Calculated properties

At the mBEEF level, NaBeAs (P4/nmm) shows a conventional cell volume of 101.7 Å³ and a number of atoms in the cell of 6.
According to LDA, HfVCoSi2 (I-4m2) (remark: doubtful) has a conventional cell volume (Z = 2) of 144.2 Å³.
According to PBE, antiperovskite Sm3InN has a unit-cell volume (Z = 1) of 125.6 Å³.
According to PBEsol, Ga1 Ge1 Na1 (P63/mmc, No. 194) has a cell volume (6 atoms) of 139.1 Å³.
According to r2SCAN, Au1 Cu6 In2 (C2/m, No. 12) has a unit cell volume of 257.2 Å³ and a number of formula units Z of 2.
At the PBEsol level, bismuth disulfide (P-1, No. 2) shows a unit cell volume of 157.5 Å³ and a number of atoms in the cell of 6.
According to vdW-DF2, Fe2 Nb1 Si1 (Fm-3m, No. 225) has a conventional cell volume of 210.5 Å³ and a number of formula units Z of 4.
At the r2SCAN level, Ca3 Lu2 O6 (C2/m, No. 12) shows a conventional cell volume of 315.9 Å³ and a number of atoms in the cell of 22.